Computed values

compound & space group & theory & remark & result \\
\hline
CuMgO₄V & Cmcm & r²SCAN & - & volume of the unit cell 306.9 Å³; number of atoms in the cell 28 \\
GaMg2Ge & R3m & r2SCAN+SOC & - & cell volume (hexagonal axes, 12 atoms) 255.1 Å³ \\
Zr2PdPtCu2In2 & P-4m2 & GGA-PBEsol & - & unit cell volume 134.7 Å³; number of formula units Z 1 \\
LiRh & P6̄m2 & GGA-PBE & - & unit cell volume (Z = 1) 26.78 Å³; volume per atom 13.39 Å³ \\
rock-salt plutonium monobismuthide & - & r²SCAN & not the ground state & unit cell volume (Z = 4) 271.0 Å³ \\
WC-type molybdenum monocarbide & - & HSE & - & unit-cell volume 20.29 Å³; number of atoms in the cell 2 \\
Na2UO4 & Pbam & HSE & - & conventional cell volume 195.5 Å³; number of formula units Z 2; volume per atom 13.96 Å³ \\
Ir₄Lu₃Si₄ & Immm & LDA & - & unit-cell volume (22 atoms) 348.3 Å³; volume per atom 15.83 Å³ \\
Bi₂ZnB₂O₇ (bismuth zinc oxyborate) & Pba2 & vdW-DF2 & - & conventional cell volume (48 atoms) 629.3 Å³ \\
AuBr₂Cs₃ & I4/mmm & N12 & - & unit cell volume 594.7 Å³; number of formula units Z 2 \\
AgAuBa₃O₅ & C2/c & r²SCAN & - & unit cell volume 714.8 Å³; number of formula units Z 4; volume per atom 17.87 Å³ \\
AlIn₅N₆ & P31m & GGA-PBE & - & unit cell volume 180.0 Å³; number of formula units Z 1 \\
Zn2NiTa2O8 & C2/c & r²SCAN & - & volume of the unit cell 574.1 Å³; number of formula units Z 4 \\
InS (indium monosulfide) & P4₁2₁2 & MACE-MPA-0 (machine-learned potential) & - & unit cell volume 533.6 Å³; number of formula units Z 8 \\
CO₂Ti₄ & C2/m & r2SCAN+rVV10 & - & cell volume (14 atoms) 152.5 Å³ \\
Cd₄S₂SnTe₃ & R3m & HSE & - & cell volume (hexagonal axes) 976.6 Å³; number of formula units Z 3 \\
RbLiCl2 & Cmcm & GGA-PBEsol & - & cell volume V 417.6 Å³; number of formula units Z 4 \\
AgNbS₂ & R3m & r2SCAN+rVV10 & - & unit-cell volume (hexagonal axes) 443.5 Å³; number of formula units Z 6 \\
CoGeNb & Pnma & MACE-MPA-0 (machine-learned potential) & - & conventional cell volume (12 atoms) 171.5 Å³; volume per atom 14.29 Å³ \\
HfNbO₆Pb₂ & P4/mmm & GGA-PBEsol & - & unit cell volume (10 atoms) 135.2 Å³ \\
NbO₅Ta & P2/m & GGA-PBEsol & - & cell volume (Z = 2) 240.8 Å³ \\
Fe₇Ru & Im3̄m & GGA-PBEsol & - & unit cell volume (Z = 2) 184.5 Å³ \\
Ca₂Ge₅Rh₃ & Ibam & r²SCAN & - & unit cell volume (Z = 4) 716.8 Å³ \\
Cd₅S₃SeTe₂Zn & Cm & PET-MAD-S 1.6+D3(BJ) (machine-learned potential) & - & conventional cell volume (24 atoms) 658.0 Å³; volume per atom 27.42 Å³ \\
CSc₂ & P3̄m1 & SevenNet-0 (machine-learned potential) & - & cell volume (3 atoms) 54.02 Å³ \\
InNa₅O₄ & C2/m & MACE-MPA-0 (machine-learned potential) & - & volume of the conventional unit cell 324.0 Å³; number of formula units Z 2; volume per atom 16.20 Å³ \\
CO₆Sn₂ & C2 & GGA-PBEsol & - & unit cell volume 212.1 Å³; number of formula units Z 2 \\
As₇In₈P & R3 & PET-OMat-S+D3(BJ) (machine-learned potential) & - & unit cell volume (hexagonal axes) 1222 Å³; number of formula units Z 3 \\
S₅Sc₆Si & C2/m & r²SCAN & - & cell volume (Z = 2) 437.0 Å³; volume per atom 18.21 Å³ \\
F₇SrTa & P2₁/m & HSE & - & unit-cell volume 242.0 Å³; number of atoms in the cell 18; volume per atom 13.45 Å³ \\
O₁₀PdPtSe₄ & P1̄ & rVV10 & - & cell volume (Z = 1) 237.4 Å³; volume per atom 14.84 Å³ \\
NiPt3Te4 & Fmmm & TM & - & conventional cell volume (Z = 4) 806.1 Å³ \\